{"formula": "AsMgO5V", "sg": "No. 19", "case": "at 300 K", "xc": "r²SCAN", "cubic anharmonic force as a percentage of the harmonic force at classical thermal displacements": 16, "percentage share of four-phonon interactions in the scattering of heat-conducting phonons": 20, "tunnelling contribution as a percentage of thermal conductivity": 35}
{"formula": "2H ε-GaSe", "case": "at 600 K", "xc": "r2SCAN+rVV10", "cubic anharmonic force as a percentage of the harmonic force at classical thermal displacements": 24, "percentage share of four-phonon interactions in the scattering of heat-conducting phonons": 17, "tunnelling contribution as a percentage of thermal conductivity": 1}